Calculated properties

Within r²SCAN, AmCe2N3 (Immm) is found to have an energy above hull of 5 meV/atom, a cohesive energy of 5.66 eV/atom, a states at Fermi level of 1.16 per eV per atom, an unenhanced Sommerfeld coefficient of 16.38 mJ/(mol K²), a density of 9.71 g/cm³ and a formation energy with spin-orbit coupling of -1.596 eV/atom.